First-principles data

When MnP-type chromium arsenide is calculated with BLYP, the spin contribution to the Cr magnetic moment is 2.52 Bohr magnetons and the spin contribution to the As magnetic moment is 0.00 Bohr magnetons. When it is measured, the ordered moment is 1.7 μB (MnP type, for Cr).